Task: estimate the DFT-r2SCAN result for tetragonal Sr₂AuGa₄Ge₃ (P4̄m2).
Answer: energy above hull 69 meV/atom, cohesive energy 3.43 eV/atom, states at Fermi level 0.31 per eV per atom, unenhanced Sommerfeld coefficient 7.4 mJ/(mol K²), density 6.66 g/cm³ and formation energy with spin-orbit coupling -0.433 eV/atom

Q: What does DFT-r2SCAN give for orthorhombic YZr₂Cu₄Si₄ (Immm)?
A: The energy above hull is 42 meV/atom, the cohesive energy is 5.16 eV/atom, the states at Fermi level is 0.41 per eV per atom, the unenhanced Sommerfeld coefficient is 10.7 mJ/(mol K²) and the density is 6.23 g/cm³.